Within PBEsol, Zr3MnAl3Si2 (P-62m, #189) is found to have a cell volume of 147.0 Å³ and a number of atoms in the cell of 9.

CdZnTe2 (P3m1) was studied in PBEsol, where its cell volume equals 371.8 Å³, its number of formula units Z equals 3 and its volume per atom equals 30.98 Å³.

Within PBEsol, AlGa2NAs2 (Imm2, #44) is found to have a cell volume of 215.7 Å³, a number of atoms in the cell of 12 and a volume per atom of 17.97 Å³.

Within PBEsol, Sc4Al3N7 (R3m) is found to have a cell volume (hexagonal axes, Z = 3) of 418.5 Å³.

Within r2SCAN, Co8Al3B (P422, #89) is found to have a cell volume (12 atoms) of 135.2 Å³.

Within r2SCAN-L, Ta7Cr (I4/mmm, #139) is found to have a cell volume (Z = 2) of 278.5 Å³.

Within r2SCAN+rVV10, Sc2InTe (P63/mmc, #194) is found to have a cell volume (Z = 2) of 202.6 Å³.

Within PBEsol, rutile osmium dioxide is found to have a cell volume (6 atoms) of 63.12 Å³.

K3LuGe2O7 (P63/mmc, #194) was studied in r2SCAN, where its cell volume equals 436.3 Å³ and its number of atoms in the cell equals 26.

InGaV2O8 (C2/m) was studied in r2SCAN, where its cell volume equals 300.6 Å³ and its number of atoms in the cell equals 24.

CaC2-II (C2/c) was studied in r2SCAN, where its cell volume (Z = 4) equals 193.9 Å³ and its volume per atom equals 16.16 Å³.

YAu4Mg2 (I4/mmm, #139) was studied in PET-OMAD-S (machine-learned potential), where its cell volume (14 atoms) equals 263.0 Å³ and its volume per atom equals 18.79 Å³.

Within LDA, Cs2SiH6 (Fm-3m, #225) is found to have a cell volume (Z = 4) of 551.7 Å³.

calcium pyroniobate (C2/m, #12) was studied in PET-OMAD-S (machine-learned potential), where its cell volume equals 348.6 Å³, its number of atoms in the cell equals 22 and its volume per atom equals 15.84 Å³.

Ca2V2O7 (P-1) was studied in r2SCAN+U, where its cell volume (44 atoms) equals 649.4 Å³.

Within PET-OMat-S (machine-learned potential), NaAlSi (P4/nmm, #129) is found to have a cell volume of 126.0 Å³ and a number of formula units Z of 2.

Ba2SrAg (P212121, #19) was studied in r2SCAN, where its cell volume equals 771.4 Å³, its number of formula units Z equals 4 and its volume per atom equals 48.21 Å³.

Within PET-OMAD-S+D3(BJ) (machine-learned potential), 8H-silicon carbide is found to have a cell volume (Z = 8) of 162.6 Å³.

MoSnS2Te2 (C2) was studied in HSE06, where its cell volume equals 495.4 Å³, its number of atoms in the cell equals 12 and its volume per atom equals 41.28 Å³.

CaLa2AgAu5 (Amm2, #38) was studied in PBEsol, where its cell volume equals 412.3 Å³, its number of formula units Z equals 2 and its volume per atom equals 22.91 Å³.

RbK3Na2As2 (P3m1) was studied in r2SCAN, where its cell volume equals 265.8 Å³ and its number of atoms in the cell equals 8.

Within r2SCAN, Ti3SnN (Pm-3m, #221) is found to have a cell volume (Z = 1) of 74.40 Å³.

Within r2SCAN, zinc thioaluminate (I-4, #82) is found to have a cell volume of 292.0 Å³ and a number of atoms in the cell of 14.

lead zinc tungstate (I4mm, #107) was studied in r2SCAN+rVV10, where its cell volume (Z = 2) equals 263.4 Å³ and its volume per atom equals 13.17 Å³.